Task: estimate the r2SCAN result for tetragonal MgVCo2 (space group P4/mmm, #123).
Answer: Fermi-level density of states 0.39 per eV per atom

Q: What does r2SCAN give for VFeRu3 (space group P-1)?
A: The Fermi-level density of states is 0.81 per eV per atom.

Q: What does r2SCAN give for YbAg3P2S8 (space group C2/c)?
A: The Fermi-level density of states is 0.58 per eV per atom.

Task: estimate the r2SCAN result for monoclinic Mg3Co2Ga7 (space group C2/c, #15).
Answer: Fermi-level density of states 0.39 per eV per atom

Task: estimate the r2SCAN result for tetragonal La2Rh4ZnSb3 (space group P-4m2, #115).
Answer: Fermi-level density of states 0.50 per eV per atom

Q: What does r²SCAN+rVV10 give for monoclinic Ba6SeS3Br2 (space group C2/m, #12)?
A: The Fermi-level density of states is 0.34 per eV per atom.

Q: What does r2SCAN give for rhombohedral Rb3Pd2O6 (space group R-3, #148)?
A: The Fermi-level density of states is 0.26 per eV per atom.

Task: estimate the r2SCAN result for trigonal Sr3ScTa2O9 (space group P-3m1, #164).
Answer: Fermi-level density of states 0.20 per eV per atom

Task: estimate the r2SCAN result for Hf5MoIn2 (space group I4/mmm).
Answer: Fermi-level density of states 0.64 per eV per atom

Task: estimate the r2SCAN result for HfCoZn3 (space group P21/m).
Answer: Fermi-level density of states 0.35 per eV per atom

Task: estimate the r2SCAN result for tetragonal Zr5Ni2Al (space group I4/mmm, #139).
Answer: Fermi-level density of states 0.74 per eV per atom

Q: What does r2SCAN give for hexagonal Sc6Mn5Al7 (space group P63/mcm, #193)?
A: The Fermi-level density of states is 0.71 per eV per atom.

Task: estimate the r2SCAN result for MgNi6Si6 (space group P6/mmm).
Answer: Fermi-level density of states 0.36 per eV per atom

Q: What does r2SCAN give for monoclinic Au8Zn2Al (space group C2/m, #12)?
A: The Fermi-level density of states is 0.27 per eV per atom.

Q: What does r2SCAN give for cubic PuOs2 (space group Fd-3m, #227)?
A: The Fermi-level density of states is 1.88 per eV per atom.

Q: What does r2SCAN give for Ba3Pd6In5 (space group Immm)?
A: The Fermi-level density of states is 0.48 per eV per atom.

Q: What does r2SCAN give for NiIr2 (space group Immm)?
A: The Fermi-level density of states is 1.02 per eV per atom.

Q: What does r2SCAN give for monoclinic Ba2SrIn2 (space group C2/m, #12)?
A: The Fermi-level density of states is 0.61 per eV per atom.

Task: estimate the r2SCAN result for rhombohedral Ag2Zn5 (space group R-3m, #166).
Answer: Fermi-level density of states 0.20 per eV per atom

Q: What does r2SCAN give for monoclinic Ba2Pd6CuSi (space group C2/m, #12)?
A: The Fermi-level density of states is 0.33 per eV per atom.

Q: What does r2SCAN give for Y2NiP (space group Amm2)?
A: The Fermi-level density of states is 0.63 per eV per atom.

Q: What does r2SCAN give for rhombohedral CaLa2Ir (space group R-3m, #166)?
A: The Fermi-level density of states is 0.94 per eV per atom.

Task: estimate the r2SCAN result for rhombohedral Hf2SnN (space group R3m, #160).
Answer: Fermi-level density of states 0.33 per eV per atom

Task: estimate the r2SCAN result for tetragonal VGa3 (space group I4/mmm, #139).
Answer: Fermi-level density of states 0.19 per eV per atom